Simulation summary

1. rhombohedral Ge2Ru3 in R-3m, no. 166: r2SCAN meta-GGA crystal density 10.54 g cm⁻³, decomposition energy ΔEd (compound minus competing phases) 210 meV atom⁻¹, atomisation energy per atom 5.34 eV atom⁻¹, density of states at the Fermi energy 0.86 per eV per atom
2. orthorhombic GaGe2Ni2(1 0 0) surface in Pmmn, no. 59, 8.0 Å thick: r2SCAN meta-GGA workfunction 4.69 eV
3. rhombohedral K4NaO8Pu3 in R-3m, no. 166: HSE06 hybrid DFT calculated Eg 0.59 eV
4. tetragonal spinel CoO4V2, double counting: fixed, bands: pbesol, kelvin: 600: PBEsol+DMFT at 600 K with a fixed double counting, paramagnetic calculated paramagnetic-phase band gap from dynamical mean-field theory 0.0 eV, largest PM-state long-lived site magnetic moment along one axis calculated with DMFT 2.77 μB, largest equal-time local moment ⟨m_z²⟩^(1/2) from dynamical mean-field theory (DMFT) 2.81 μB
5. monoclinic AcNaSr2Te4 in P2/m, no. 10: r2SCAN+rVV10 minimum sodium–tellurium bond distance d_min 3.27 Å, minimum actinium–tellurium bond distance d_min 3.29 Å, minimum strontium–tellurium bond distance d_min 3.31 Å
6. beta-MgMoO4 in C2/m, Mg vacancy, site 4g at 0 0.18 0: r2SCAN with HSE06 band edges (remark: further charges may be stable) (3+/2+) thermodynamic transition level above the valence band edge 0.55 eV, (3+/2+) thermodynamic transition level below the conduction band edge 4.64 eV, (2+/0) thermodynamic transition level above the valence band edge 1.15 eV, (2+/0) thermodynamic transition level below the conduction band edge 4.04 eV, (−/2−) thermodynamic transition level above the valence band edge 2.03 eV, (−/2−) thermodynamic transition level below the conduction band edge 3.16 eV
7. film of monoclinic HgCdO2(11-1) on tetragonal InGaP2(100) [zincblende (110)]: r2SCAN+rVV10 ideal work of separation 1.02 J/m², minimum distance across the interface d_min 1.61 Å, dipole-induced potential shift at the interface -0.44 eV
8. Ag5SbO4 in C2/m: r2SCAN meta-GGA density of states at the Fermi level 0.12 per eV per atom
9. Na2MgMn2O6 in C2/m: r2SCAN+U effective DOS Nv (T = 300 K) 1e+20 per cm³, splitting between the top valence band and the next same-spin band 0.23 eV, energy separation between the spin-up and spin-down valence-band maxima 0.37 eV
10. FeF3 in R-3: HSE06 hybrid DFT size of the largest magnetic moment inside any iron atomic sphere 4.12 μB [expt.: FeF3 (pyrochlore, Fd-3m): ordered moment 3.32 μB (for Fe, neutron diffraction)]
11. CaMg2Au2Ga2 in R-3m: r2SCAN meta-GGA resistivity–mean free path product along the worst axis 16.1 ×10⁻¹⁶ Ω m²
12. tetragonal Nb2Ni2Pt in P4/mbm, no. 127: r2SCAN meta-GGA intraband plasma frequency 3.83 eV, Fermi-surface rms average of vF 3.42 ×10⁵ m/s, product of resistivity and mean free path 12.1 ×10⁻¹⁶ Ω m², ωp,min 3.07 eV, plasma frequency along the direction where it is highest 5.01 eV, ρλ along the most favorable axis 6.84 ×10⁻¹⁶ Ω m²
13. monoclinic Cl12Mn5Sr in C2/m, no. 12: r2SCAN+U+rVV10 mean Bader effective charge QB of Sr 1.61 e, mean Bader effective charge QB of Mn 1.45 e, mean Bader effective charge QB of Cl -0.74 e
14. orthorhombic sulfurous anhydride in Aea2, no. 41: r2SCAN+rVV10 crystal density 2.09 g cm⁻³, decomposition energy ΔEd (compound minus competing phases) -32 meV atom⁻¹, atomisation energy per atom 3.99 eV atom⁻¹ [expt.: SO2 (phase not stated): density 1.9 g/cm³]
15. two-layer pseudowollastonite (monocalcium silicate) in C2/c, no. 15: r2SCAN meta-GGA (remark: without LO-TO splitting) maximum zone-center phonon frequency (no LO-TO splitting) 1172 cm⁻¹
16. triclinic CuLa8Sn2(0 1 0) surface in P-1, no. 2, 12.9 Å thick: SG4 workfunction 3.09 eV